Calculated properties

| Formula | Space group | Functional | Result |
|---|---|---|---|
| CsPaH2F8 | P-3 | r2SCAN | number of 1s electrons per hydrogen atom in filled states 0.2; band center ε_1s − E_VBM of occupied H states -5.29 eV; number of 2p electrons per fluorine atom in filled states 5.4; band center ε_2p − E_VBM of occupied F states -1.47 eV |
| Hf7Sb2As2 | Imm2 | r2SCAN | number of 5d electrons per hafnium atom in filled states 3.2; barycentre of the filled part of the Hf 5d band referenced to the Fermi energy -2.07 eV; number of 5s electrons per antimony atom in filled states 1.4; barycentre of the filled part of the Sb 5s band referenced to the Fermi energy -10.26 eV; number of 5p electrons per antimony atom in filled states 3.6; barycentre of the filled part of the Sb 5p band referenced to the Fermi energy -3.56 eV |
| C12H17ClFNO | P21 | r²SCAN+rVV10 | number of 2p electrons per nitrogen atom in filled states 3.7; band center ε_2p − E_VBM of occupied N states -7.31 eV; number of 3p electrons per chlorine atom in filled states 5.7; band center ε_3p − E_VBM of occupied Cl states -0.67 eV; number of 2p electrons per fluorine atom in filled states 5.3; band center ε_2p − E_VBM of occupied F states -5.54 eV |
| Sc6PoO12 | R-3 | r2SCAN | number of 3d electrons per scandium atom in filled states 1.2; band center ε_3d − E_VBM of occupied Sc states -2.29 eV; number of 6p electrons per polonium atom in filled states 1.3; band center ε_6p − E_VBM of occupied Po states -4.85 eV; number of 2p electrons per oxygen atom in filled states 5.0; band center ε_2p − E_VBM of occupied O states -1.88 eV |
| CaFe2(P2O7)2 | P-1 | r²SCAN+U | number of 3d electrons per iron atom in filled states 5.6; band center ε_3d − E_VBM of occupied Fe states -5.65 eV; number of 3p electrons per phosphorus atom in filled states 1.1; band center ε_3p − E_VBM of occupied P states -5.35 eV; number of 2p electrons per oxygen atom in filled states 5.1; band center ε_2p − E_VBM of occupied O states -2.93 eV |
| BaMgInGe2 | I-4m2 | r2SCAN | number of 4s electrons per germanium atom in filled states 1.6; barycentre of the filled part of the Ge 4s band referenced to the Fermi energy -8.11 eV; number of 4p electrons per germanium atom in filled states 3.4; barycentre of the filled part of the Ge 4p band referenced to the Fermi energy -2.47 eV |
| Ti4Ru3Pt | Pmmm | r2SCAN | number of 3d electrons per titanium atom in filled states 2.8; barycentre of the filled part of the Ti 3d band referenced to the Fermi energy -3.01 eV; number of 4d electrons per ruthenium atom in filled states 7.4; barycentre of the filled part of the Ru 4d band referenced to the Fermi energy -3.34 eV; number of 5d electrons per platinum atom in filled states 8.9; barycentre of the filled part of the Pt 5d band referenced to the Fermi energy -4.84 eV |
| ScHf2Te4 | C2/m | r²SCAN+rVV10 | number of 3d electrons per scandium atom in filled states 1.9; barycentre of the filled part of the Sc 3d band referenced to the Fermi energy -2.76 eV; number of 5d electrons per hafnium atom in filled states 3.1; barycentre of the filled part of the Hf 5d band referenced to the Fermi energy -2.75 eV; number of 5s electrons per tellurium atom in filled states 1.7; barycentre of the filled part of the Te 5s band referenced to the Fermi energy -12.09 eV |
| K3MoO3(PO4) | C2/m | r2SCAN | number of 2p electrons per oxygen atom in filled states 4.9; band center ε_2p − E_VBM of occupied O states -2.28 eV |
| Pb3In2Cl8 | C2/m | r²SCAN+rVV10 | number of 3p electrons per chlorine atom in filled states 5.4; band center ε_3p − E_VBM of occupied Cl states -2.88 eV |
| CoAuSnSe3 | Cmcm | r2SCAN | number of 5p electrons per tin atom in filled states 2.1; number of 4p electrons per selenium atom in filled states 4.5; barycentre of the filled part of the Se 4p band referenced to the Fermi energy -3.42 eV |
| C12H12Br2N8 | C2/c | r²SCAN+rVV10 | number of 4p electrons per bromine atom in filled states 5.1; band center ε_4p − E_VBM of occupied Br states -1.77 eV |